Calculated properties

Formula; Space group; Method; Net moment [μB per formula unit]; Magnetisation [T]
CrCmO4; I4122; r2SCAN+U; 8; 1.11